Calculated properties

CsRb$_2$Bi (Fm$\bar{3}$m) / r2SCAN shifted to the HSE06 gap+SOC / long-wavelength refractive index: 2.89 / ε$_{inf}$: 8.36 / n at 589 nm: 3.28 / lowest photon energy with direct absorption coefficient α$_{dir}$ ≥ 1 μm⁻¹: 0.72 eV / calculated absorption onset relative to the band gap: 0.18 eV / lowest photon energy with direct absorption coefficient α$_{dir}$ ≥ 10 μm⁻¹: 1.55 eV
Ba$_3$SiS$_5$ (Pnma) / r2SCAN+rVV10 shifted to the HSE06 gap / long-wavelength refractive index: 2.20 / ε$_{inf}$: 4.85 / n at 589 nm: 2.29 / birefringence Δn at long wavelengths: 0.032 / optical birefringence at 589 nm: 0.034 / V-number: 20
Ba$_2$MgMo$_4$(P$_2$O$_7$)$_4$ (P1) / r2SCAN+U shifted to the HSE06 gap / long-wavelength refractive index: 1.75 / ε$_{inf}$: 3.07 / n at 589 nm: 1.78 / birefringence Δn at long wavelengths: 0.035 / optical birefringence at 589 nm: 0.047 / V-number: 30
Na2Au2ThTe4 (C2/m) / r2SCAN+rVV10 shifted to the HSE06 gap / long-wavelength refractive index: 3.16 / ε$_{inf}$: 10.0 / n at 589 nm: 3.67 / birefringence Δn at long wavelengths: 0.230 / optical birefringence at 589 nm: 0.182 / lowest photon energy with direct absorption coefficient α$_{dir}$ ≥ 1 μm⁻¹: 1.07 eV
Li$_3$NiAl$_2$O$_6$ (P$\bar{1}$) / r2SCAN+U shifted to the HSE06 gap / long-wavelength refractive index: 1.92 / ε$_{inf}$: 3.68 / n at 589 nm: 2.00 / birefringence Δn at long wavelengths: 0.259 / optical birefringence at 589 nm: 0.320 / lowest photon energy with direct absorption coefficient α$_{dir}$ ≥ 1 μm⁻¹: 2.71 eV
Rb2Hg2PdCl8 (C2/m) / r2SCAN+rVV10 shifted to the HSE06 gap / long-wavelength refractive index: 1.86 / ε$_{inf}$: 3.46 / n at 589 nm: 1.90 / birefringence Δn at long wavelengths: 0.210 / optical birefringence at 589 nm: 0.233 / V-number: 26
RbCdTiCl$_6$ (Cc) / r2SCAN+U+rVV10 shifted to the HSE06 gap / long-wavelength refractive index: 1.72 / ε$_{inf}$: 2.95 / n at 589 nm: 1.75 / birefringence Δn at long wavelengths: 0.027 / optical birefringence at 589 nm: 0.033 / lowest photon energy with direct absorption coefficient α$_{dir}$ ≥ 1 μm⁻¹: 2.96 eV
cesium carbonate (Pnma) / r2SCAN shifted to the HSE06 gap / long-wavelength refractive index: 1.59 / ε$_{inf}$: 2.54 / n at 589 nm: 1.61 / birefringence Δn at long wavelengths: 0.079 / optical birefringence at 589 nm: 0.085 / V-number: 57